Hf3ScN4 (Pm-3m)
functional: DFT (PBEsol)
mean coefficient of linear thermal expansion at T = 300 K: 6.013 ppm/K
thermodynamic Grüneisen parameter γth at 300 K: 1.741
Cp at 300 K: 156.72 J/(mol K)
entropy S at T = 298.15 K: 155.52 J/(mol K)

YVO₄ (I4₁/amd, No. 141)
functional: DFT (PBEsol)
lowest optical phonon frequency at Γ (imaginary shown as negative): 88.52 cm-1
mean coefficient of linear thermal expansion at T = 300 K: 3.840 ppm/K
thermodynamic Grüneisen parameter γth at 300 K: 0.668
Cp at 300 K: 111.72 J/(mol K)
entropy S at T = 298.15 K: 115.38 J/(mol K)
measured: linear thermal expansion coefficient = 7.3 10⁻⁶/K, heat capacity = 115 J/(mol K) (zircon, 298 K)

LiMgPdCd (F4̄3m, No. 216)
functional: DFT (PBEsol)
lowest optical phonon frequency at Γ (imaginary shown as negative): 137.2 cm-1
mean coefficient of linear thermal expansion at T = 300 K: 17.48 ppm/K
thermodynamic Grüneisen parameter γth at 300 K: 1.697
Cp at 300 K: 95.40 J/(mol K)
entropy S at T = 298.15 K: 133.36 J/(mol K)

ZrRuNiSi₂ (I4̄m2, No. 119)
functional: DFT (PBEsol)
lowest optical phonon frequency at Γ (imaginary shown as negative): 145.0 cm-1
mean coefficient of linear thermal expansion at T = 300 K: 7.452 ppm/K
thermodynamic Grüneisen parameter γth at 300 K: 1.727
Cp at 300 K: 111.15 J/(mol K)
entropy S at T = 298.15 K: 127.10 J/(mol K)

Cs₂Pd₃Se₅ (R3̄m, No. 166), element: Cs
functional: PBEsol, harmonic, at constant volume
harmonic Cv(298 K) from PBEsol: 239 J/(mol K)

InBNP (R3m, No. 160)
functional: DFT (PBEsol)
lowest optical phonon frequency at Γ (imaginary shown as negative): 140.0 cm-1
mean coefficient of linear thermal expansion at T = 300 K: 4.585 ppm/K
linear thermal expansion coefficient perpendicular to the c axis at 300 K: 5.288 ppm/K
linear thermal expansivity along c at 300 K: 3.178 ppm/K
thermodynamic Grüneisen parameter γth at 300 K: 0.871
Cp at 300 K: 70.60 J/(mol K)

LaTcSi3 (I4mm)
functional: PBEsol, quasi-harmonic to first order, at constant pressure
isobaric heat capacity Cp at 300 K (PBEsol): 115.5 J/(mol K)

HoScB₄ (Pmmm, No. 47)
functional: a learned potential, quasi-harmonic to first order, at constant pressure, on a structure that the potential relaxed and DFT didn't
heat capacity at constant pressure at 300 K by a learned potential: 103.8 J/(mol K)